Calculated properties

L12 Cu3Al in Pm-3m by r2SCAN -> heat capacity per unit mass at 300 K 0.441 kJ/(kg K), electronic part of the specific heat 0.8 J/(mol K)